r²SCAN predicts that NaAgV2O4F4 in P2/c has an energy above hull (E_hull) of 0.0 meV/atom, a cohesion energy of 4.90 eV/atom and a density ρ of 4.19 g cm⁻³.

r²SCAN gives Hf1 Na2 S4 Sn1 in #10 an energy above hull (E_hull) of 65 meV/atom, a cohesion energy of 4.30 eV/atom, a density ρ of 4.46 g cm⁻³ and a formation energy with SOC of -1.342 eV/atom.

r2SCAN+rVV10 predicts that AgMgGaTe3 in Cm has an energy above hull (E_hull) of 31 meV/atom, a cohesion energy of 3.10 eV/atom, a density ρ of 5.17 g cm⁻³ and a formation energy with SOC of -0.505 eV/atom.

r²SCAN predicts that Co1 H6 K1 Sr1 in #216 has an energy above hull (E_hull) of 0.0 meV/atom, a cohesion energy of 2.84 eV/atom and a density ρ of 2.97 g cm⁻³.

r2SCAN+rVV10 predicts that C12H30N2O14 in #2 has an energy above hull (E_hull) of 354 meV/atom, a cohesion energy of 4.10 eV/atom and a density ρ of 1.51 g cm⁻³.

r2SCAN+U predicts that F6 Mo1 Na3 in #14 has an energy above hull (E_hull) of 0.0 meV/atom and a density ρ of 3.53 g cm⁻³.

r²SCAN predicts that Ba1 Br1 F5 Pb2 in #129 has an energy above hull (E_hull) of 0.0 meV/atom, a cohesion energy of 4.39 eV/atom, a density ρ of 6.99 g cm⁻³ and a formation energy with SOC of -2.820 eV/atom.

r2SCAN+rVV10 gives C16H11N3PtS4 in #2 an energy above hull (E_hull) of 304 meV/atom, a cohesion energy of 5.09 eV/atom, a density ρ of 2.36 g cm⁻³ and a formation energy with SOC of 0.102 eV/atom.

r2SCAN+rVV10 predicts that C10H9AgF3N3O3S in #2 has an energy above hull (E_hull) of 324 meV/atom, a cohesion energy of 4.73 eV/atom and a density ρ of 2.13 g cm⁻³.

r²SCAN gives MnAlCm3S7 in #173 an energy above hull (E_hull) of 0.0 meV/atom, a cohesion energy of 5.12 eV/atom, a density ρ of 6.71 g cm⁻³, a net magnetic moment of 0.00 μB per formula unit and a formation energy with SOC of -1.868 eV/atom.

r²SCAN gives Ba1 Hf2 O6 Sr1 in #121 an energy above hull (E_hull) of 14 meV/atom, a cohesion energy of 7.00 eV/atom, a density ρ of 7.96 g cm⁻³ and a formation energy with SOC of -3.637 eV/atom.

r2SCAN+rVV10 predicts that K2 Mg1 P2 S6 in #14 has an energy above hull (E_hull) of 0.0 meV/atom, a cohesion energy of 3.69 eV/atom and a density ρ of 2.22 g cm⁻³.